Calculated properties

ordered Zn0.1Cd0.3Hg0.6S0.2Te0.8 [Cm, #8] by PET-OMat-S (machine-learned potential) → bulk modulus 37 GPa
LaYGa3 [Cmcm, #63] by r2SCAN → G-modulus 54.8 GPa, E 131 GPa, Poisson coefficient 0.20, density 6.06 g/cm3, K 72.1 GPa, universal elastic anisotropy index 0.11
K2PbSn2Se4 [C2/m] by PBEsol (remark: doubtful) → reciprocal of the direction-averaged inverse hole effective mass 0.260 m0
HgSb2 [P-3m1, #164], Bi_Sb, doped with 5.56% bismuth by HSE06 → average DOS within approximately ±0.4 eV of the Fermi level 0.280 states/eV per atom